[r2SCAN+rVV10] CrTi4Te8 [C2/m]: states at the Fermi level = 0.45 per eV per atom
[DFT (r2SCAN)] Ti2TaBi intermetallic [P4/mmm, No. 123]: states at the Fermi level = 0.75 per eV per atom
[DFT (r2SCAN)] Ca2GaSn2 intermetallic [P4/mbm, No. 127]: states at the Fermi level = 0.43 per eV per atom
[DFT (r2SCAN)] AuRh2Se4 [Fd-3m]: states at the Fermi level = 0.62 per eV per atom
[DFT (r2SCAN)] La2ScPd3Ga4 intermetallic [P-4m2, No. 115]: states at the Fermi level = 0.71 per eV per atom
[r2SCAN+rVV10] Y5SiBi2 [Pnma]: states at the Fermi level = 0.70 per eV per atom
[DFT (r2SCAN)] SrAu4Sn12 [Im-3]: states at the Fermi level = 0.35 per eV per atom
[DFT (r2SCAN)] Sr2Cu6Ge2P3 [I4/mmm, No. 139]: states at the Fermi level = 0.24 per eV per atom
[DFT (r2SCAN)] Sr5Zn2Sn [I4/mcm]: states at the Fermi level = 0.74 per eV per atom
[r2SCAN+rVV10] Hg2PaCl5 (mercury protactinium chloride) [I4/mmm, No. 139]: states at the Fermi level = 0.65 per eV per atom
[DFT (r2SCAN)] ZrNi6Al6 [Immm]: states at the Fermi level = 0.48 per eV per atom
[DFT (r2SCAN)] KMo3S3 (potassium molybdenum sulfide) [P63/m, No. 176]: states at the Fermi level = 0.007 per eV per atom
[DFT (r2SCAN)] FeNi2 [C2/m]: states at the Fermi level = 0.63 per eV per atom
[r2SCAN+rVV10] La4OsRhCl2 (lanthanum osmium rhodium chloride) [P2/m, No. 10]: states at the Fermi level = 0.40 per eV per atom
[DFT (r2SCAN)] La5RhZn4 intermetallic [P4/mmm, No. 123]: states at the Fermi level = 0.88 per eV per atom
[DFT (r2SCAN)] WPt6In [P4/mmm]: states at the Fermi level = 0.49 per eV per atom
[DFT (r2SCAN)] Zr2ZnN (zirconium zinc nitride) [Cmcm, No. 63]: states at the Fermi level = 0.48 per eV per atom
[DFT (r2SCAN)] UTaN2 (uranium tantalum nitride) [Pnma, No. 62]: states at the Fermi level = 0.43 per eV per atom
[DFT (r2SCAN)] Nb2Fe3Ru [P63/mmc]: states at the Fermi level = 0.97 per eV per atom
[DFT (r2SCAN)] YFeBN [P4/nmm, No. 129]: states at the Fermi level = 0.40 per eV per atom
[DFT (r2SCAN)] Co6NiRh intermetallic [Amm2, No. 38]: states at the Fermi level = 0.85 per eV per atom
[DFT (r2SCAN)] Er5Ni2In4 intermetallic [Pbam, No. 55]: states at the Fermi level = 0.57 per eV per atom
[r2SCAN+rVV10] Pu3Br7Cl [P3m1, No. 156]: states at the Fermi level = 0.77 per eV per atom
[DFT (r2SCAN)] BaMg2AuGa [I4mm]: states at the Fermi level = 0.73 per eV per atom
[r2SCAN+rVV10] BiSc4Te3 (bismuth scandium telluride) [I4/mmm, No. 139]: states at the Fermi level = 0.62 per eV per atom
[DFT (r2SCAN)] ZrIr3Si2 (zirconium iridium silicide) [C2/m, No. 12]: states at the Fermi level = 0.45 per eV per atom
[DFT (r2SCAN)] Mg8IrIn2 [Immm]: states at the Fermi level = 0.30 per eV per atom
[r2SCAN+rVV10] Li3Ba6I14 (lithium barium iodide) [P3, No. 143]: states at the Fermi level = 0.22 per eV per atom
[r2SCAN+rVV10] Na3Cr2PaTe6 [C2/m]: states at the Fermi level = 0.30 per eV per atom
[DFT (r2SCAN)] Mg2Ni2Ge3 [C2/m]: states at the Fermi level = 0.34 per eV per atom
[r2SCAN+rVV10] KCe2S6 [Immm]: states at the Fermi level = 0.52 per eV per atom
[DFT (r2SCAN)] NiSi4P4 [P1, No. 1]: states at the Fermi level = 0.073 per eV per atom